Compound; Space group; Method; Result
YPdAl2; Cmcm; r²SCAN; unit-cell volume (16 atoms) 304.3 Å³
orthorhombic CSiSn₃; Ima2; PET-OMAD-S (machine-learned potential); "unit-cell volume (Z = 4) 404.0 Å³; volume per atom 20.20 Å³"
Cr3BO6; Pnma; r²SCAN; "unit-cell volume 366.0 Å³; number of atoms in the cell 40; volume per atom 9.150 Å³"
AuSbAs; P213; N12; unit-cell volume (Z = 4) 266.6 Å³